First-principles data

Within r2SCAN, SrAg₂F₄ (I4/mmm) is found to have a net magnetic moment of 0.00 μB per formula unit.
FePt₄Cd (P4/mmm) was studied in r2SCAN (remark: the magnetic order is undecided), where its net magnetic moment equals 4.10 μB per formula unit.